{"compound": "FeV2Se4", "space_group": "C2/m, #12", "method": "DFT (r2SCAN)", "computed E_gap [eV]": 0.00}
{"compound": "Pd7InP2Te2", "space_group": "I4/mmm", "method": "DFT (r2SCAN)", "shear modulus [GPa]": 42.8, "E [GPa]": 115, "Poisson's ratio ν": 0.34, "density ρ [g/cm3]": 8.79, "inverse volume compressibility [GPa]": 121, "elastic anisotropy (universal index)": 1.1}
{"compound": "RbMgTlF4", "space_group": "I4mm, #107", "method": "DFT (LDA)", "remark": "doubtful: it includes the strain energy of another functional's geometry", "formation energy from the elements [eV atom⁻¹]": -2.98}
{"compound": "UHO", "space_group": "F-43m, #216", "method": "DFT (r2SCAN)", "Fermi-level density of states [per eV per atom]": 0.49}
{"compound": "LiBC2O4F2", "space_group": "Cmcm", "method": "DFT (r2SCAN)", "hole effective mass along the c axis [m₀]": 1.9, "b-axis hole mass mh,b [m₀]": 26}
{"compound": "BiMnCrO6", "space_group": "P42nm, #102", "method": "r²SCAN+U", "conduction-band effective mass [m₀]": 0.59}
{"compound": "Na2PbTeSe", "space_group": "Cmcm", "method": "r²SCAN+rVV10", "Vzz at the Na nucleus [×10²¹ V/m²]": -0.63, "sodium electric field gradient (EFG) asymmetry parameter": 0.24, "absolute value of the nuclear quadrupole coupling constant of sodium [MHz]": 1.60, "frequency of the uppermost Na NQR line [MHz]": 0.806, "Vzz at the Pb nucleus [×10²¹ V/m²]": -5.15, "lead electric field gradient (EFG) asymmetry parameter": 0.54}
{"compound": "Tl4YCl7", "space_group": "C2/m, #12", "method": "r²SCAN+SOC", "VB spin splitting [meV]": 0.00, "coefficient α of the SOC-induced valence-band spin splitting [eV Å]": 0.00, "conduction band spin-splitting energy [meV]": 0.00, "CB spin-splitting coefficient α [eV Å]": 0.00}
{"compound": "CsRb2Ir3Se6", "space_group": "Cm, #8", "method": "DFT-PBEsol", "Debye temperature ΘD from the average sound velocity [K]": 237.3}
{"compound": "Y6RuAg5", "space_group": "Cmmm", "method": "DFT (r2SCAN)", "ρλ along the worst axis [×10⁻¹⁶ Ω m²]": 17.2}
{"compound": "TiAg4Al", "space_group": "Cmmm, #65", "method": "DFT-PBEsol", "bulk elastic modulus [GPa]": 130}
{"compound": "CrRuIr2", "space_group": "P4/mmm, #123", "method": "r²SCAN+SOC", "spin magnetisation [T]": 0.23}
{"compound": "ordered NaSr0.5Ca0.5Cl3", "space_group": "R3, #146", "method": "r²SCAN+rVV10", "effective mass of holes in the a–b plane [m₀]": 11, "hole effective mass along the c axis [m₀]": 3.9}
{"compound": "RbSH", "space_group": "P21/m", "method": "r²SCAN+rVV10 and r²SCAN", "conduction-band Fröhlich electron–phonon coupling constant": 3.05, "Eb (electron polaron) [meV]": 67, "electron polaron effective mass [m₀]": 0.75, "Fröhlich polaron coupling constant for holes": 5.66, "average energy of the polar longitudinal-optic modes [meV]": 21}
{"compound": "beta-InSe", "space_group": "P63/mmc, #194", "system": "+1% uniaxial strain along [11-20], other dimensions held", "method": "DFT (LDA)", "lowest zone-center optical phonon frequency (negative if imaginary) [cm^-1]": 14.87}
{"compound": "C12H11CdN9O3", "space_group": "C2, #5", "method": "r²SCAN+rVV10 shifted to the HSE06 gap", "n∞": 1.73, "high-frequency relative permittivity": 2.98, "real refractive index (589 nm)": 1.77, "long-wavelength birefringence": 0.346, "refractive-index anisotropy at 589 nm": 0.387, "reciprocal dispersive power": 25}
{"compound": "ScReMn2Fe6Ge2", "space_group": "P3m1, #156", "method": "rVV10", "formation energy from the elements [eV atom⁻¹]": -0.08}
{"compound": "I-42d AgAlSe2(110) deposited on P21/c La2Si2O7(001)", "method": "r²SCAN+rVV10 with HSE06 band edges", "valence-band offset (AgAlSe2 minus La2Si2O7) [eV]": 2.67, "conduction-band offset (AgAlSe2 minus La2Si2O7) [eV]": -1.97}
{"compound": "Ca3InP3", "space_group": "Pnma, #62", "system": "Mg-on-In substitution (Mg_In), in the growth that favours it most", "method": "r²SCAN with HSE06 band edges", "energy of formation for net charge 0 with the electron chemical potential at the VBM [eV]": 0.84, "energy of formation for net charge -1 with the electron chemical potential at the VBM [eV]": 0.86}
{"compound": "Cs3Sc2USe6", "space_group": "C2/m, #12", "method": "r²SCAN+rVV10", "energy above hull (E_hull) [meV per atom]": 13, "cohesive energy of the solid [eV atom⁻¹]": 4.52, "density ρ [g/cm3]": 5.45, "heat of formation with spin-orbit effects included [eV atom⁻¹]": -1.765}
{"compound": "AgGaS2", "space_group": "P-4m2, #115", "system": "on the lattice of AgGaSe2", "method": "vdW-DF-cx", "VRH shear modulus G [GPa]": 18.18, "isotropic Young's modulus in the Voigt–Reuss–Hill (VRH) scheme [GPa]": 45.05, "elastic tensor component C11 [GPa]": 61.06, "elastic tensor component C12 [GPa]": 3.77, "elastic tensor component C13 [GPa]": 19.43, "observed": "unstrained AgGaS2 (I-42d): shear modulus = 19 GPa, Young's modulus = 52 GPa"}
{"compound": "HgAsP", "space_group": "P3m1, #156", "system": "conduction electrons", "method": "r²SCAN+SOC", "remark": "The undoped crystal's own electrons and holes change the coefficient by 10 μV/K or more up to 10¹⁸ per cm³ at 600 K and up to 10¹⁹ at 900 K, and the second set's often at heavier doping and lower temperature too. Those values hang on the gap, and on giving electrons and holes the same relaxation time. r2SCAN usually makes a gap too narrow. HSE06 gives these bands a gap of 0.61 eV", "maximum S²σ/τ at 300 K for abs(S) ≥ 100 μV/K [×10¹⁰ W/(m K² s)]": 14, "maximum S²σ/τ at 600 K for abs(S) ≥ 100 μV/K [×10¹⁰ W/(m K² s)]": 59}
{"compound": "hexagonal YInO3", "space_group": "P63cm, #185", "method": "DFT (r2SCAN)", "highest longitudinal piezoelectric constant e [C m⁻²]": 0.04, "effective d33 along the optimum direction [pC/N]": 0.0, "maximum piezoelectric strain constant in shear [pC/N]": 0.1, "absolute hydrostatic piezoelectric constant dh [pC/N]": 0.3, "maximum longitudinal g coefficient [mV m/N]": 0.3, "max. coupling kt² [%]": 0.0}
{"compound": "Zr3Nb2Sn3", "space_group": "P63/mcm, #193", "method": "DFT (r2SCAN)", "Vzz at the Zr nucleus [×10²¹ V/m²]": -3.52, "zirconium electric field gradient (EFG) asymmetry parameter": 0.73, "absolute value of the nuclear quadrupole coupling constant of zirconium [MHz]": 15.0, "frequency of the uppermost Zr NQR line [MHz]": 4.15, "Vzz at the Nb nucleus [×10²¹ V/m²]": -6.77, "niobium electric field gradient (EFG) asymmetry parameter": 0.00}
{"compound": "KGa(SeO4)2", "space_group": "C2/m", "method": "DFT (r2SCAN)", "average on-site force constant of K [N/m]": 31, "average on-site force constant of Ga [N/m]": 261, "average on-site force constant of Se [N/m]": 948, "average on-site force constant of O [N/m]": 277}
{"compound": "Y4Ru3Pd", "space_group": "P4/mmm, #123", "method": "rMS-RPBEl", "formation energy from the elements [eV atom⁻¹]": -0.42}
{"compound": "SrNdGaO4", "space_group": "P21/c", "method": "DFT (r2SCAN)", "cell volume per atom [Å³/atom]": 14.2}
{"compound": "MnSc2TeO8", "space_group": "Cmmm", "method": "r²SCAN+U", "single-crystal elastic constant C11 [GPa]": 489, "single-crystal elastic constant C12 [GPa]": 20.2, "single-crystal elastic constant C13 [GPa]": 161, "single-crystal elastic constant C22 [GPa]": 315, "single-crystal elastic constant C23 [GPa]": 87.4, "single-crystal elastic constant C33 [GPa]": 409}
{"compound": "Zr3C2Sb", "space_group": "P63/mmc, #194", "method": "DFT (r2SCAN)", "real dielectric function ε1(633 nm)": -6.1, "imaginary relative permittivity (2nk) at 633 nm": 18}
{"compound": "SrZrO3", "space_group": "P4mm, #99", "method": "r²SCAN shifted to the HSE06 gap", "photon energy hν at the 1 per micron onset of direct absorption [eV]": 5.47, "computed onset energy in excess of the band gap Eg [eV]": 0.56, "photon energy hν at the 10 per micron onset of direct absorption [eV]": 6.02, "direct contribution to the absorption coefficient at 589 nm [per μm]": 0.00, "ideal PCE at 0.5 μm absorber thickness (direct transitions only) [%]": 0.0}
{"compound": "Mn4SnSb3", "space_group": "P-6m2, #187", "method": "DFT (r2SCAN)", "single-crystal elastic constant C11 [GPa]": 100, "single-crystal elastic constant C12 [GPa]": 49.0, "single-crystal elastic constant C13 [GPa]": 31.8, "single-crystal elastic constant C33 [GPa]": 78.1, "single-crystal elastic constant C44 [GPa]": 51.0}
{"compound": "Ti4IrPd", "space_group": "P4/mmm", "method": "DFT (r2SCAN)", "bulk elastic modulus [GPa]": 170}